Calculations on triclinic bismuth molybdenum oxide (Bi$_{28}$Mo$_2$O$_{47}$) (P1) with r2SCAN+U yield a volume of the unit cell (77 atoms) of 1331 Å³.